First-principles data

r2SCAN+rVV10 predicts that Cs₂I₆RuTl in R3̄, #148 has an energy above hull of 41 meV/atom, a cohesive energy of 2.82 eV/atom, a density of 5.29 g/cm³ and a formation energy with spin-orbit coupling of -0.861 eV/atom.

r2SCAN+rVV10 gives Na₂Te₃Th in C2/m, #12 an energy above hull of 0.0 meV/atom, a cohesive energy of 4.04 eV/atom, a density of 5.56 g/cm³ and a formation energy with spin-orbit coupling of -1.350 eV/atom.

r2SCAN+rVV10 predicts that C₁₄H₁₃CuN₂O₆P in P1̄, #2 has an energy above hull of 198 meV/atom, a cohesive energy of 5.12 eV/atom and a density of 1.92 g/cm³.

r2SCAN+rVV10 gives Ag2PbAuCl6 in P-1 an energy above hull of 93 meV/atom, a cohesive energy of 2.87 eV/atom, a density of 5.30 g/cm³ and a formation energy with spin-orbit coupling of -0.722 eV/atom.

r²SCAN gives FLaO₄Te in C2/m, #12 an energy above hull of 114 meV/atom, a cohesive energy of 4.91 eV/atom, a density of 4.46 g/cm³ and a formation energy with spin-orbit coupling of -2.266 eV/atom.

r2SCAN+U predicts that Mn₂O₉Ra₃Ru in R3m, #160 has an energy above hull of 26 meV/atom, a density of 8.14 g/cm³ and a formation energy with spin-orbit coupling of -2.322 eV/atom.

r²SCAN predicts that B₈Ca₂H₂O₁₅ in P1̄, #2 has an energy above hull of 0.0 meV/atom, a cohesive energy of 6.36 eV/atom and a density of 2.58 g/cm³.

r²SCAN predicts that InMo4S8 in F-43m has an energy above hull of 17 meV/atom, a cohesive energy of 4.62 eV/atom and a density of 5.11 g/cm³.

r2SCAN+rVV10 predicts that C₂H₆ClN₅ in P2₁2₁2₁, #19 has an energy above hull of 335 meV/atom, a cohesive energy of 3.97 eV/atom and a density of 1.53 g/cm³.

r2SCAN+rVV10 gives AgBr₆CsIn in C2, #5 an energy above hull of 82 meV/atom, a cohesive energy of 2.70 eV/atom and a density of 4.10 g/cm³.

r2SCAN+rVV10 gives CsOH·3H₂O in P2₁/c, #14 an energy above hull of 0.0 meV/atom, a cohesive energy of 3.60 eV/atom and a density of 2.78 g/cm³.

r2SCAN+rVV10 gives Br₆NaPuRb in P3̄1c, #163 an energy above hull of 27 meV/atom, a cohesive energy of 3.35 eV/atom, a density of 4.12 g/cm³ and a formation energy with spin-orbit coupling of -1.739 eV/atom.